Calculated properties

tetragonal CsAuI3 perovskite (I4/mmm)
functional: HSE06 with spin–orbit coupling
electrical conductivity per relaxation time σ/τ of the undoped material at 600 K: 0.016 ×10¹⁸ per Ω m s
electrical conductivity per relaxation time σ/τ of the undoped material at 900 K: 0.27 ×10¹⁸ per Ω m s

Sr₃Mo₂N₆ (Imm2)
functional: r2SCAN with spin–orbit coupling
remark: The undoped crystal's own electrons and holes change the coefficient by 10 μV/K or more up to 10¹⁸ per cm³ at 900 K, and the second set's often at heavier doping and lower temperature too. Those values hang on the gap, and on giving electrons and holes the same relaxation time. r2SCAN usually makes a gap too narrow. HSE06 gives these bands a gap of 2.00 eV
a-axis electrical conductivity per relaxation time σ/τ of the undoped material at 900 K: 0.0050 ×10¹⁸ per Ω m s
relaxation-time-normalized electrical conductivity of the undoped crystal parallel to the b axis at 900 K: 7.1e-05 ×10¹⁸ per Ω m s
c-axis electrical conductivity per relaxation time σ/τ of the undoped material at 900 K: 0.0016 ×10¹⁸ per Ω m s

Sr₂SnBiP (P2₁/m)
functional: HSE06 with spin–orbit coupling
σ/τ (no doping, third principal direction, T = 300 K): 0.00014 ×10¹⁸ per Ω m s
σ/τ (no doping, third principal direction, T = 600 K): 0.022 ×10¹⁸ per Ω m s
σ/τ (no doping, third principal direction, T = 900 K): 0.15 ×10¹⁸ per Ω m s

Ba₂WS₅ (I4mm)
functional: HSE06 with spin–orbit coupling
electrical conductivity per relaxation time σ/τ of the undoped material at 600 K: 4.1e-05 ×10¹⁸ per Ω m s
electrical conductivity per relaxation time σ/τ of the undoped material at 900 K: 0.0037 ×10¹⁸ per Ω m s